First-principles data

r²SCAN run on Nd₂MoO₆ (C2/c) finished: cell volume (Z = 8) = 1011 Å³